First-principles data

Formula & Space group & System & Method & Remark & Result \\
\hline
Li2SiF6 & P321 & - & DFT-r2SCAN & - & vibrational entropy at 50 K 8.1 J/(mol K); vibrational entropy at 100 K 34.2 J/(mol K); vibrational entropy at 200 K 99.0 J/(mol K); vibrational entropy at 298 K 158.4 J/(mol K); vibrational entropy at 600 K 290.7 J/(mol K); vibrational entropy at 1000 K 399.6 J/(mol K) \\
Mg$_5$Rh$_2$Au & Pbam & - & DFT-r2SCAN & - & energy above hull (E$_{hull}$) 62 meV atom⁻¹; cohesive energy per atom 3.28 eV per atom; density of states at the Fermi level 0.46 per eV per atom; Sommerfeld constant without mass enhancement 8.80 mJ/(mol K²); density ρ 6.52 g cm⁻³; E$_{form}$ (SOC) -0.429 eV per atom \\
Hf4C2AsTe & P-6m2 & - & DFT-r2SCAN & - & energy above hull (E$_{hull}$) 48 meV atom⁻¹; cohesive energy per atom 6.75 eV per atom; density of states at the Fermi level 0.29 per eV per atom; Sommerfeld constant without mass enhancement 5.52 mJ/(mol K²); density ρ 11.72 g cm⁻³; E$_{form}$ (SOC) -1.017 eV per atom \\
MnRhPtIn & I$\bar{4}$m2 & - & DFT-r2SCAN & - & energy above hull (E$_{hull}$) 35 meV atom⁻¹; cohesive energy per atom 4.79 eV per atom; density of states at the Fermi level 0.17 per eV per atom; Sommerfeld constant without mass enhancement 1.60 mJ/(mol K²); density ρ 12.38 g cm⁻³; E$_{form}$ (SOC) -0.587 eV per atom \\
CaY$_3$Si$_8$ & P$\bar{4}$m2 & - & DFT-r2SCAN & - & energy above hull (E$_{hull}$) 66 meV atom⁻¹; cohesive energy per atom 4.84 eV per atom; density of states at the Fermi level 0.35 per eV per atom; Sommerfeld constant without mass enhancement 9.7 mJ/(mol K²); density ρ 3.74 g cm⁻³ \\
V$_4$ZnSnC$_2$ & P$\bar{6}$m2 & - & DFT-r2SCAN & - & energy above hull (E$_{hull}$) 51 meV atom⁻¹; cohesive energy per atom 5.21 eV per atom; density of states at the Fermi level 0.41 per eV per atom; Sommerfeld constant without mass enhancement 7.76 mJ/(mol K²); density ρ 6.74 g cm⁻³; E$_{form}$ (SOC) -0.382 eV per atom \\
MgBeO$_2$ & Cm & - & DFT-r2SCAN & - & average linear CTE at 300 K 5.987 ppm/K; average Grüneisen parameter at 300 K 0.907; heat capacity C$_p$ at 300 K 65.04 J/(mol K); S_298.15 47.24 J/(mol K) \\
SrCa$_2$YTe$_4$ & P2/m & - & r²SCAN+rVV10 & - & energy above hull (E$_{hull}$) 37 meV atom⁻¹; cohesive energy per atom 4.42 eV per atom; density of states at the Fermi level 0.29 per eV per atom; Sommerfeld constant without mass enhancement 5.36 mJ/(mol K²); density ρ 4.97 g cm⁻³; E$_{form}$ (SOC) -1.822 eV per atom \\
Ru$_3$Zn & P4/mmm & - & PBEsol+DMFT & - & γ$_{el}$ 13.988 mJ/(mol K²) \\
Zr$_4$NiZn$_3$ & P4/mmm & - & DFT-r2SCAN & - & energy above hull (E$_{hull}$) 50 meV atom⁻¹; cohesive energy per atom 4.28 eV per atom; density of states at the Fermi level 0.48 per eV per atom; Sommerfeld constant without mass enhancement 9.04 mJ/(mol K²); density ρ 7.20 g cm⁻³ \\
Hf$_4$C$_2$S & R$\bar{3}$m & - & DFT-r2SCAN & - & energy above hull (E$_{hull}$) 39 meV atom⁻¹; cohesive energy per atom 7.38 eV per atom; density of states at the Fermi level 0.26 per eV per atom; Sommerfeld constant without mass enhancement 4.34 mJ/(mol K²); density ρ 11.73 g cm⁻³; E$_{form}$ (SOC) -1.142 eV per atom \\
Ni$_2$Pd$_5$Au$_5$ & C2/m & - & DFT-r2SCAN & - & energy above hull (E$_{hull}$) 56 meV atom⁻¹; cohesive energy per atom 3.95 eV per atom; density of states at the Fermi level 0.63 per eV per atom; Sommerfeld constant without mass enhancement 17.9 mJ/(mol K²); density ρ 14.68 g cm⁻³; E$_{form}$ (SOC) -0.047 eV per atom \\
melt-quenched amorphous Ni-Ti-N (28 at.% Ti and 22 at.% N, balance Ni) & - & - & DFT-r2SCAN & a learned potential made the glass; the alloy has partly unmixed; some cells are partly ordered & density of states at the Fermi level 0.69 per eV per atom; Sommerfeld parameter γ without mass enhancement 1.9 ×10⁻⁴ k_B/K per atom \\
NbPt$_2$ & Immm & +4.5% shear, axes [100] and [001] & PBEsol+DMFT & - & γ$_{el}$ 4.074 mJ/(mol K²) \\
Pd$_3$Ge$_2$ & Cmcm & - & DFT-r2SCAN & - & energy above hull (E$_{hull}$) 40 meV atom⁻¹; cohesive energy per atom 4.45 eV per atom; density of states at the Fermi level 0.29 per eV per atom; Sommerfeld constant without mass enhancement 3.45 mJ/(mol K²); density ρ 9.75 g cm⁻³ \\
Ni$_5$GaBi & P4/mmm & - & DFT-r2SCAN & - & energy above hull (E$_{hull}$) 106 meV atom⁻¹; cohesive energy per atom 4.11 eV per atom; density of states at the Fermi level 0.50 per eV per atom; Sommerfeld constant without mass enhancement 8.26 mJ/(mol K²); density ρ 10.1 g cm⁻³; E$_{form}$ (SOC) -0.034 eV per atom \\